HSE06+D3 gives triclinic Os2OCl8 (space group P-1) a net magnetic moment of 0.00 μB/formula unit.